Calculated properties

Q: What does HSE give for V3SnGe5 in #5?
A: The near-Fermi-level density of states (DOS, window half-width ≈ 0.2 eV) is 0.406 states/eV per atom.

Q: What does derived from a search for surface states (r2SCAN+rVV10) give for Ba2CdSe3 in #62?
A: The semilocal Eg(surface)/Eg(bulk) is 96 %.

Task: estimate the PET-OMAD-S (machine-learned potential) result for ScInAlN3 in #156.
Answer: shear modulus (VRH average) 119.5 GPa, Hill Young's modulus EH 301.2 GPa, c11 388.1 GPa, c12 135.9 GPa, c13 101.8 GPa and c33 429.7 GPa

Q: What does r²SCAN give for ZnBe3O4 in #121?
A: The electric field gradient Vzz at Zn is 0.71 ×10²¹ V/m², the Zn-site field-gradient asymmetry parameter is 0.00, the absolute value of the nuclear quadrupole coupling constant of zinc is 2.10 MHz, the maximum zinc nuclear quadrupole resonance (NQR) frequency is 0.631 MHz, the electric field gradient Vzz at O is -1.27 ×10²¹ V/m² and the O-site field-gradient asymmetry parameter is 0.74.

Task: estimate the GGA-PBEsol result for a Bi-on-Se substitution (BiSe) in Ag3TeSe3Br in #160 (sublattice concentration 1/12).
Answer: cell spin magnetic moment 1 μB and max. atomic spin moment ms 0.268 μB

Q: What does r2SCAN+rVV10 give for Fe8Ga in #139?
A: The average volume per atom is 12 A^3/atom.

Task: estimate the r2SCAN+rVV10 result for C6H12N2O2S in #2.
Answer: average Bader charge of C 0.43 e, average Bader charge of H 0.21 e, average Bader charge of O -1.17 e, average Bader charge of N -1.28 e and average Bader charge of S -0.15 e

Task: estimate the r²SCAN result for the (112) surface of ZrIn3 in I4/mmm (ending in ZrIn3 over ZrIn3).
Answer: workfunction 3.9 eV

Q: What does r²SCAN give for TiNbWZn in #99?
A: The DOS at EF with SOC is 0.86 per eV per atom and the cohesive energy with SOC is 5.10 eV atom⁻¹.

Task: estimate the r2SCAN+U result for Y2ZnMnO6 in #14 (evaluated at temperature T = 300 K).
Answer: phonon thermal conductivity (κph) 5.0 W m⁻¹ K⁻¹, lattice thermal conductivity without isotope scattering 5.1 W m⁻¹ K⁻¹, lattice thermal conductivity at a grain size of 100 nm 3.6 W m⁻¹ K⁻¹, lattice component of thermal diffusivity 1.7 mm²/s, CV per unit volume 2.94 MJ/(m³ K) and heat-capacity-weighted mean anharmonic linewidth relative to frequency (%) 2.2

Task: estimate the r²SCAN result for Y2CoGaC in #123.
Answer: total magnetic moment per atom 0.0 Bohr magnetons per atom

Q: What does r2SCAN shifted to the HSE06 gap+SOC give for CsBiSnI6 in #149?
A: The calculated energy difference ΔE (absorption onset minus band gap) is 0.14 eV, the direct optical absorption onset E_onset at 10 μm⁻¹ is 2.62 eV, the direct absorption coefficient at 589 nm is 3.3 per μm and the ideal solar cell efficiency for a 0.5 μm thick absorber with direct absorption only is 21.6 %.

Q: What does r²SCAN give for the (001) surface of ZnPt4S5 in I-4m2 (remark: may be polar)?
A: The E_surf is 2.0 J m-2.

Task: estimate the r²SCAN result for YScO2Se in P21/m.
Answer: 4d-projected electron count per Y site in the occupied bands 1.4, VBM-referenced center of mass of the occupied Y 4d partial DOS -3.50 eV, 3d-projected electron count per Sc site in the occupied bands 1.3, VBM-referenced center of mass of the occupied Sc 3d partial DOS -3.57 eV, 2p-projected electron count per O site in the occupied bands 4.9 and VBM-referenced center of mass of the occupied O 2p partial DOS -3.61 eV

Q: What does r²SCAN give for ScCo3Si2 in #191?
A: The imaginary part of the interband dielectric function at 0.5 eV is 84, the imaginary part of the interband dielectric function at 0.75 eV is 35, the imaginary part of the interband dielectric function at 1 eV is 28, the imaginary part of the interband dielectric function at 1.25 eV is 21, the imaginary part of the interband dielectric function at 1.5 eV is 24 and the imaginary part of the interband dielectric function at 2 eV is 12.

Q: What does r²SCAN give for Eu2Ta2O7 in #63?
A: The imaginary part of the interband dielectric function at 0.5 eV is 6.3, the imaginary part of the interband dielectric function at 0.75 eV is 8.3, the imaginary part of the interband dielectric function at 1 eV is 3.6, the imaginary part of the interband dielectric function at 1.25 eV is 2.8, the imaginary part of the interband dielectric function at 1.5 eV is 1.5 and the imaginary part of the interband dielectric function at 2 eV is 1.3.

Task: estimate the r2SCAN+U result for CaNiO(AsO4) in #19.
Answer: hole effective density of states (Nv) at 300 K 4.9e+20 cm^-3, valence-band separation Ev1 − Ev2 within the VBM spin channel 0.00 eV and ΔE to VB top of opposite spin 0.10 eV

Task: estimate the r²SCAN result for AgZn6Ga5 in Pmmm (remark: elastically unstable).
Answer: stiffness coefficient c11 104 GPa, stiffness coefficient c12 58.8 GPa, stiffness coefficient c13 42.7 GPa, stiffness coefficient c22 149 GPa, stiffness coefficient c23 51.3 GPa and stiffness coefficient c33 110 GPa

Task: estimate the r²SCAN result for Ca2Rh4GeSb3 in #115.
Answer: electronic DOS at the Fermi energy 0.46 per eV per atom

Task: estimate the r²SCAN result for Cs2TlCl5 in #107.
Answer: theoretical density 3.612 g/cm^3, mean NN distance 2.806 angstrom, cell length a 7.782 angstrom, cell parameter along the c axis 9.830 angstrom and average distance from the Tl site to its 5 nearest neighbors 2.540 angstrom

Task: estimate the r²SCAN result for Fe2RhCu in #65.
Answer: average interband dielectric loss factor ε″ over the 800–2500 nm band 31

Task: estimate the r2SCAN+U+rVV10 result for Mn2AtBr3 in #164.
Answer: asymptotic Curie temperature 4.1 K

Q: What does r²SCAN give for La3Pd4Si2 in #12?
A: The electronic DOS at the Fermi energy is 0.76 per eV per atom.

Task: estimate the HSE result for CaY4Pt5 in #123.
Answer: calculated VBM–CBM gap 0.0 eV

Q: What does r²SCAN give for HgAl2S4 in #82?
A: The mean Hg on-site force constant is 72 N/m, the mean Al on-site force constant is 206 N/m and the mean S on-site force constant is 151 N/m.

Q: What does TASK give for CdAl4Sb4S in #160?
A: The calculated direct band gap is 1.751 eV.

Task: estimate the r²SCAN result for YCo2GeP in #107.
Answer: electronic DOS at the Fermi energy 0.43 per eV per atom

Q: What does HSE give for Rb4HfS4 in #121 (external pressure of 4 GPa)?
A: The calculated direct band gap is 4.065 eV.

Task: estimate the DFT-LDA result for ordered Hf2In0.5Ga0.5N in #187.
Answer: E_form -1.4 eV atom⁻¹

Q: What does r²SCAN give for a neutral H interstitial (H(i)) in La2FeAlO6 in #148 (40-atom cell, μi = μi(pure element)) (remark: not the ground state)?
A: The defect formation enthalpy ΔHf is 1.4 eV.

Task: estimate the GGA-PBEsol result for Y6Zn3AlGa2 in #71 (+2.4% axial strain in the [001] direction).
Answer: lowest optical-branch frequency at the BZ center (negative for an imaginary mode) 55.20 cm-1

Task: estimate the r2SCAN+rVV10 result for La4CSe2S in P2/m.
Answer: B0 83 GPa